PuO2(SeO3) [P2_1/m]; r2SCAN+rVV10 shifted to the HSE06 gap; static index of refraction (electronic only) 1.99; ion-clamped dielectric constant 3.98; refractive index at 589 nm 2.06; zero-frequency electronic birefringence Δn(0) 0.055; Δn at 589 nm 0.056; Abbe number V_d 19
AgAlSiSe4 [I-4]; r2SCAN+rVV10; elastic shear modulus 20 GPa; tensile modulus 52 GPa
ZrMnGe [P-62m], spins parallel; PBEsol; net magnetization 0.78 Bohr magnetons per atom
α-Al2O3, complex formed by substitutional Zn on the Al site and substitutional Cl on the O site; HSE06 (remark: at or just beyond a band edge in HSE06); (0/-2) charge transition level above the VBM 8.10 eV; (0/-2) charge transition level below the CBM 0.00 eV
BaAgCu2F8 [I-4]; r2SCAN+U; mean atoms-in-molecules (AIM) basin volume for Ag 16.0 Å^3; mean atoms-in-molecules (AIM) basin volume for Ba 23.4 Å^3; mean atoms-in-molecules (AIM) basin volume for Cu 10.1 Å^3; mean atoms-in-molecules (AIM) basin volume for F 12.6 Å^3
Tl2Hg3S4 [P-43m]; r2SCAN; net magnetization 0.00 Bohr magnetons per atom
Ba3Pd4Bi4 [Pmmm]; r2SCAN+rVV10; formation energy -0.75 eV/atom
K2PO2N [Cmcm]; r2SCAN; calculated minimum vertical gap between the valence and conduction bands 3.64 eV
Ba2Au4InSi3 [P-4m2]; r2SCAN; second-order elastic constant C11 115 GPa; second-order elastic constant C12 53.8 GPa; second-order elastic constant C13 67.6 GPa; second-order elastic constant C33 115 GPa; second-order elastic constant C44 41.0 GPa; second-order elastic constant C66 29.9 GPa
CuMg2AlSe4 [I-42m], Cu vacancy; r2SCAN with HSE06 band edges (remark: further charges may be stable); (0/-1) charge transition level above the VBM 0.48 eV; (0/-1) charge transition level below the CBM 2.23 eV
Fe7Sn8 [P2/m]; r2SCAN; d ln μ/d ln V of the magnetic moment μ 0.82; K 84.8 GPa
Ba3As2P [P-62m]; r2SCAN+rVV10 shifted to the HSE06 gap; calculated onset energy in excess of the band gap E_g 0.72 eV; direct optical absorption onset E_onset at 10 μm⁻¹ 1.84 eV; α_dir(589 nm) 17 per μm; η_max of an ideal 0.5 μm thick solar cell (direct transitions only) 16.8 %
Hg3CrO2F6 [C2/m]; r2SCAN+U+rVV10; in-plane electron effective mass 30 m_e; electron density-of-states effective mass 15 m_e; effective density of states in the conduction band at 300 K 1.5e+21 cm⁻³; energy separation to the next conduction band of the same spin 0.76 eV; effective mass (holes) 4.7 m_e; in-plane effective mass of holes 4.6 m_e
FeCu4S4 [I-42m], at 4.5 GPa; WC; cell volume per atom 15.7 Å^3/atom
PaHCl2 [R3m]; r2SCAN+rVV10; μ_Pa 1.16 Bohr magnetons; μ_H 0.04 Bohr magnetons
BaEuH2Br2 [P4mm]; r2SCAN; mean atoms-in-molecules (AIM) basin volume for Ba 25.6 Å^3; mean atoms-in-molecules (AIM) basin volume for Eu 21.3 Å^3; mean atoms-in-molecules (AIM) basin volume for H 11.5 Å^3; mean atoms-in-molecules (AIM) basin volume for Br 34.6 Å^3